compound; symmetry; system; theory; computed smallest direct gap [eV]
GeAs2Te4; R-3m; +0.5% biaxial strain in the (0001) plane; DFT-HSE06; 0.495
Ag₂Mg₂In₂TeSe₅; P1; -; DFT-HSE06; 1.222